DFT results

According to PBE, cubic NbCo₂ [Fd-3m, No. 227] has a volume of the unit cell (Z = 8) of 304.3 Å³.
At the PBE level, Mn3Co2Ni [P4/mmm] shows a volume of the unit cell of 71.63 Å³ and a number of formula units Z of 1.